Simulation summary

Calculations on an interstitial Ni atom in ordered CuInTe1.5S0.5 in #5 with r²SCAN+rVV10, against HSE06's band edges yield a defect's donor level, below the conduction-band bottom of 0.43 eV and a defect's deepest level, from the nearer band edge of 0.43 eV. Calculations on Pt3 Rh1 Ti4 in #6 with DFT (r2SCAN) yield an elastic constant (C44) of 85.3 GPa, an elastic constant (C55) of 57.1 GPa, an elastic constant (C66) of 76.8 GPa, an elastic constant (C15) of -0.4 GPa, an elastic constant (C25) of 3.0 GPa and an elastic constant (C35) of -0.8 GPa. With MS-B86bl, we obtain for zirconium molybdate in #164 (remark: doubtful: it includes the strain energy of another functional's geometry) an energy of formation of -2.3 eV/atom. Calculations on As1 Er1 O1 Zn1 in #129 with r²SCAN + spin-orbit coupling yield a undoped conductivity over relaxation time (900 K) of 0.0023 ×10¹⁸ per Ω m s.